Computed values

AgBC4PN3 (R3m) by HSE06 -> calculated minimum direct energy gap 5.216 eV
SrHgAsH (P3m1) by LDA -> calculated minimum direct energy gap 0.641 eV
La2Zr2O7 (C2/m) by HSE06 -> calculated minimum direct energy gap 5.665 eV
Mo3Se5Te (Cm) by HSE06+D3(BJ) -> calculated minimum direct energy gap 1.848 eV
In3Ga2P4Sb(010) slab (Cm), 6.2 Å thick film by r2SCAN -> calculated minimum direct energy gap 0.941 eV
Pb4SnSTe4 (R-3m), (10-10) plane strained biaxially by +2%, remaining dimensions unchanged by MS-B86bl -> calculated minimum direct energy gap 0.583 eV
CsTlAg2Br4 (I222) by HSEsol -> calculated minimum direct energy gap 3.986 eV, hole effective mass (harmonic mean over directions) 0.685 m0
C2N2Te (Cmce) by HSE06+D3 -> calculated minimum direct energy gap 4.285 eV, median energy of optical transitions 8.682 eV
CuIn2PSe2 (I-4m2), at a pressure of 2 GPa by HSE06 -> calculated minimum direct energy gap 0.944 eV
3R delafossite YCuO2, (10-10) plane strained biaxially by +2.4%, remaining dimensions unchanged by HSE06 -> calculated minimum direct energy gap 4.121 eV, strain energy E_s 15.86 meV per atom, mean in-plane stress (negative in compression) 6.984 GPa
C6H14P4O4Te2 (P-1) by optB88-vdW -> calculated minimum direct energy gap 0.693 eV
InC3O6H3 (R3m) by HSE06 -> calculated minimum direct energy gap 4.863 eV